Calculated properties

Compound, Space group, Theory, Result
SbI5Cl6, P-1, r²SCAN+rVV10, minimum Sb–Cl interatomic distance 2.36 angstrom; I–I nearest-neighbor distance 2.74 angstrom
Tl3AcBi2Te6, C2/m, r²SCAN+rVV10, minimum Bi–Te interatomic distance 3.15 angstrom; minimum Ac–Te interatomic distance 3.30 angstrom; minimum Tl–Te interatomic distance 3.35 angstrom